| Compound | experiment | Functional | Longitudinal sound speed cl [km s⁻¹] | Transverse sound velocity [km s⁻¹] | Debye temp. [K] |
|---|---|---|---|---|---|
| face-centered cubic Ir | longitudinal speed of sound 5.444 km/s (298 K, quasi-isotropic), transverse speed of sound 3050 m/s, or 3.05 km/s (fcc), Debye temperature 420 K (calorimetric, limit T to 0 K) | BEEF-vdW | 5.28 | 3.12 | 419 |